First-principles data

- tetragonal As2 V4 Zr1 in P4₂/mnm, #136: PBEsol unit-cell volume (Z = 2) 209.7 Å³
- hexagonal thorium monoarsenide (ThAs) in P6₃/mmc, #194: r2SCAN unit-cell volume (4 atoms) 112.5 Å³
- triclinic C₄H₅N₃O₅ in P1̄, #2: r²SCAN+D3(BJ) unit-cell volume (Z = 2) 318.1 Å³
- monoclinic K1 P1 S1 Se1 in Cc, #9: PBEsol unit-cell volume (Z = 4) 450.0 Å³
- monoclinic La1 Te4 Tl5 in C2/m, #12: PBEsol unit-cell volume (20 atoms) 712.3 Å³, volume per atom 35.62 Å³
- chalcopyrite magnesium silicon arsenide: LDA unit-cell volume 370.5 Å³, number of formula units Z 4
- Ag in Fm-3m: revPBE unit-cell volume 73.59 Å³, number of atoms in the cell 4, volume per atom 18.40 Å³
- monoclinic Nb1 Sb2 Ta1 in C2/m, #12: r²SCAN+rVV10 unit-cell volume 517.4 Å³, number of formula units Z 6